First-principles data

rhombohedral In6AlN7 (space group R3m, #160)
functional: r2SCAN
average volume per atom: 15 A^3/atom

tetragonal Pb3RuFe2O9 (space group P4/mmm, #123)
functional: SevenNet-0 (machine-learned potential)
average volume per atom: 13 A^3/atom

Lu6Al2CO (space group P4/mmm), 1 + 1 superlattice
functional: PBEsol
average volume per atom: 20 A^3/atom

tetragonal Sc4CoAl3 (space group P4/mmm, #123)
functional: r2SCAN
average volume per atom: 18 A^3/atom